DFT results

Formula; Symmetry; System; Method; Remark; Result
Ba2SbTeSe5; Cmc2_1; -; r²SCAN+rVV10; -; "nearest neighbours (Sb–Se) 2.55 Å; nearest neighbours (Te–Se) 2.56 Å; nearest neighbours (Ba–Se) 3.30 Å"
K2Cu3Zn(PO4)3F; P2_1/m; -; DFT-HSE06; -; sizes of the largest moments within atomic spheres (Cu) 0.77 μB
Mn5B2; C2/c; -; DFT-PBEsol; -; "density of states within about 0.4 eV of the Fermi level 1.090 states/eV per atom; spin polarisation near the Fermi level 8.21 %; largest spin moment on one atom 1.040 μB"
NiMnSc2O6; P2_1/c; -; DFT-r2SCAN; -; "free path beyond which half of the heat is carried at 300 K by the Boltzmann equation in r2SCAN 21.9 nm; share of the heat-carrying phonons' scattering that is by four-phonon collisions at 300 K by the Boltzmann equation in r2SCAN 15.5 %"
CuNiGe3O8; Cm; -; DFT-HSE06; -; "density 5.824 g/cm³; mean distance to the nearest neighbour 1.882 Å; lattice constant a 9.745 Å; lattice constant b 5.657 Å; lattice constant c 4.917 Å; β of the conventional cell 100.0 °"
CaCdO2; P4/mmm; carriers: electrons; HSE06 with spin-orbit coupling where it matters, over all directions; -; mean electron effective mass 0.23 m_e
Li4CuZnSi2; I-42d; -; DFT-r2SCAN; -; "least plasma energy over polarisations 5.31 eV; ratio of the second-greatest to the greatest of the three principal plasma energies 0.96; share of sunlight that a flat surface absorbs 43 %; transmittance of daylight through a film 10 nm thick 74 %; plasmonic quality −ε1/ε2 at 633 nm 0.00; reflectance at 633 nm 12 %"
La3AgSiSe7; P6_3; -; DFT-r2SCAN; -; "vibrational free energy (50 K) 26 meV/atom; vibrational free energy (100 K) 21 meV/atom; vibrational free energy (200 K) -3 meV/atom; vibrational free energy (298 K) -38 meV/atom; vibrational free energy (600 K) -189 meV/atom; vibrational free energy (1000 K) -448 meV/atom"
KMg2FeAlSi3O12; P1; -; DFT-HSE06; -; computed band gap 2.98 eV
Pb3SeTe2; P4/nmm; (110)-oriented surface, 9.6 Å thick layer; DFT-PBEsol; -; surface electron affinity 3.85 eV
Mn3Ga; I4/mmm; -; DFT-r2SCAN; -; shear modulus 50 GPa
YCo2Al10; Cmcm; -; DFT-r2SCAN; -; "elastic constant (C11) 220 GPa; elastic constant (C12) 68.2 GPa; elastic constant (C13) 71.6 GPa; elastic constant (C22) 228 GPa; elastic constant (C23) 59.2 GPa; elastic constant (C33) 205 GPa"
Sn2ZrGe3Se12; P1; -; DFT-r2SCAN; -; "density 4.602 g/cm³; mean distance to the nearest neighbour 2.413 Å; lattice constant a 6.416 Å; lattice constant b 9.612 Å; lattice constant c 9.670 Å; mean distance from the Zr site to its 4 nearest neighbours 2.587 Å"
La2PtAl6Ge4; R-3m; -; DFT-r2SCAN; -; "states at the Fermi level per eV per atom of its element (La 5d) 0.48; states at the Fermi level per eV per atom of its element (La 4f) 0.072; states at the Fermi level per eV per atom of its element (Pt 5d) 0.076; states at the Fermi level per eV per atom of its element (Al 3p) 0.13; states at the Fermi level per eV per atom of its element (Ge 4s) 0.022; states at the Fermi level per eV per atom of its element (Ge 4p) 0.12"
C5H7NO5S; P2_1/c; -; r²SCAN+rVV10; -; "energy above hull 156 meV/atom; cohesive energy 4.68 eV/atom; density 1.83 g/cm³"
CdGa4As4S; R3m; Va_S center; DD-RSH-CAM; -; "transition level above valence band (+2/0) 0.15 eV; transition level below conduction band (+2/0) 1.27 eV; transition level above valence band (0/-1) 1.42 eV; transition level below conduction band (0/-1) 0.01 eV"
FrMoF6; Immm; -; r²SCAN+U; -; "energy above hull 0.0 meV/atom; density 2.90 g/cm³; formation energy with spin-orbit coupling -2.814 eV/atom"
TiRh5P; P4/mmm; -; DFT-r2SCAN; -; "reflectance (450 nm) 63 %; reflectance (550 nm) 55 %; reflectance (633 nm) 54 %; reflectance (650 nm) 55 %"
ordered Cd0.5Zn0.5Te; P3m1; -; r²SCAN+rVV10 and r²SCAN; -; mean longitudinal polar phonon 23 meV
BaCo6As4; I4/mmm; -; DFT-r2SCAN; -; "unscreened plasma energy of free electrons 3.27 eV; least unscreened plasma energy over polarisations 2.24 eV; lowest plasmon 14.08 eV; plasmonic quality −ε1/ε2 at 633 nm 0.16; sunlight absorbed by an opaque piece 45 %; daylight through a 10 nm film 35 %"
Ta2Mo9; C2/m; -; DFT-r2SCAN; -; "width of hyperbolic range 0.00 eV; mean interband ε2 from 800 to 2500 nm 35"
GaPSe3S; P1; 600 K; r²SCAN+rVV10; -; "cubic forces at classical thermal displacements percent of harmonic 23; four phonon percent of heat carrying phonons scattering 17; tunnelling percent of conductivity 3"
K2UBr2Cl4; C2/m; -; r²SCAN+U; -; "mean Bader charge (K) 0.89 e; mean Bader charge (U) 2.37 e; mean Bader charge (Br) -0.69 e; mean Bader charge (Cl) -0.69 e"
Nb2Cu; I4/mcm; -; DFT-PBEsol; -; phonon-limited resistivity at 300 K 61.4 μΩ cm
CdBe2Te3; Cc; -; DFT-HSE06; -; formation energy -0.49 eV/atom
Y2TiSnO7; Imma; valence-band holes; r²SCAN with spin–orbit coupling; -; "Seebeck coefficient at 300 K (doping 1e+18 per cm³) 576 μV/K; Seebeck coefficient at 300 K (doping 1e+19 per cm³) 385 μV/K; Seebeck coefficient at 300 K (doping 1e+20 per cm³) 234 μV/K; Seebeck coefficient at 300 K (doping 1e+21 per cm³) 133 μV/K"
EuScIn6; P4/mmm; -; DFT-r2SCAN; -; "quadrupole coupling size (Sc) 6.11 MHz; highest NQR line (Sc) 1.31 MHz"
Y2C3(100) (I-43d)/PtAs2(100) (Pa-3) stack; -; -; r²SCAN+rVV10 with HSE06 band edges; this method failed a lab check: a barrier's change between two metals on one substrate; electron barrier 0.34 eV
Sc6CoSn2; P-62m; -; DFT-r2SCAN; -; net magnetic moment 0.32 μB/atom
L21 Co2TaGa; -; -; DFT-r2SCAN; metallic, and in good metals electrons carry most of the heat; "bulk over shear modulus 2.06; longitudinal sound speed 5.52 km/s; transverse sound speed 3.00 km/s; mean sound speed 3.34 km/s; Debye temperature 424 K; minimum lattice thermal conductivity 1.2 W/(m K)"
Ba4MgPu3O12; C2/m; -; r²SCAN+U; -; net magnetic moment 0.20 μB/atom
Zr2IrGa3; P6_3/mmc; -; DFT-r2SCAN; -; states at Fermi level with spin-orbit coupling 0.63 per eV per atom